Calculated properties

Y2Ge2O7 (space group C2/m)
functional: PBEsol
lowest optical phonon frequency at Γ (imaginary shown as negative): -28.71 cm^-1
mean electronic dielectric constant ε_∞: 3.544
static refractive index n(0) averaged over directions: 1.883
lab value: Y2Ge2O7 (P41212): refractive index 1.84

InAl3Te4 (space group P63mc)
functional: HSE06+D3(BJ)
lowest optical phonon frequency at Γ (imaginary shown as negative): 14.02 cm^-1

Cu6InAl (space group P-6m2)
functional: PET-OMAD-S (machine-learned potential)
lowest optical phonon frequency at Γ (imaginary shown as negative): 88.10 cm^-1

δ′-Ti2N (space group I41/amd), +2% biaxial strain in the (001) plane
functional: PBEsol
lowest optical phonon frequency at Γ (imaginary shown as negative): 219.4 cm^-1